Task: estimate the DFT (r2SCAN) result for orthorhombic YBi$_{2}$RuO$_{8}$ (Cmmm).
Answer: average volume per atom 13.8 Å³/atom

Task: estimate the r2SCAN+rVV10 result for monoclinic manganese bismuth selenide (C2/m).
Answer: electric field gradient V$_{zz}$ at Bi 6.71 ×10²¹ V/m², asymmetry parameter of the electric field gradient at Bi 0.30, Bi quadrupolar coupling constant C$_{Q}$ (absolute value) 68.4 MHz, frequency of the uppermost Bi NQR line 11.3 MHz, electric field gradient V$_{zz}$ at Mn 1.51 ×10²¹ V/m² and asymmetry parameter of the electric field gradient at Mn 0.73

Q: What does r2SCAN+rVV10 give for the tetragonal CuGaS$_{2}$ (110)/cubic CuCl (110) interface?
A: The work of separation (WoS) is 0.81 J/m^2, the shortest cross-interface distance d$_{min}$ is 2.17 Å and the interface dipole energy is 0.17 eV.

Q: What does r2SCAN+rVV10 with HSE06 band edges give for $\mathrm{Vac_{Te}}$ in orthorhombic HgCdTe$_{2}$ (Pmn2$_{1}$) (Wyckoff position 2a (0, 0.08, 0.37)) (remark: further charges may be stable)?
A: The transition level (2+/0) above E$_{v}$ is 0.23 eV and the transition level (2+/0) below E$_{c}$ is 0.49 eV.

Q: What does BEEF-vdW give for cubic PdAuIn$_{2}$ (Fm$\bar{3}$m)?
A: The calculated bandgap is 0.00 eV.

Q: What does r2SCAN + spin-orbit coupling give for electrons in SbO2F (Cc)?
A: The thermopower S with 1e+18 carriers/cm³ at 600 K is -491 uV/K, the thermopower S with 1e+19 carriers/cm³ at 600 K is -296 uV/K and the thermopower S with 1e+20 carriers/cm³ at 600 K is -123 uV/K.

Q: What does r2SCAN with the gap of G0W0@r2SCAN, with independent particles give for tetragonal Bi$_{6}$O$_{6}$TeCl$_{4}$ (I4/mmm) (gap: G0W0, wavelength: 248, period: 100, width: 30, height: 150)?
A: The thin-film refractive index (n) at λ = 248 nm is 3.00 and the film extinction coefficient at 248 nm is 1.42.

Q: What does DFT (r2SCAN) give for MoRu4Al3 (P4/mmm)?
A: The magnetization M is 0.00 μB/atom.

Q: What does r2SCAN+D4 give for the monoclinic AcSiSe$_{3}$(10$\bar{2}$) surface (P2$_{1}$/c)?
A: The surface formation energy is 0.52 J/m^2.

Q: What does DFT (r2SCAN) give for triclinic Ag$_{13}$Ga$_{2}$ (P$\bar{1}$)?
A: The average volume per atom is 17.1 Å³/atom.

Task: estimate the r2SCAN+rVV10 result for the gamma-lithium tetrathiophosphate(110) surface.
Answer: valence band maximum below the vacuum level 5.99 eV

Q: What does DFT (r2SCAN) give for orthorhombic Ce$_{2}$YN$_{3}$ (Immm)?
A: The calculated bandgap is 0.00 eV.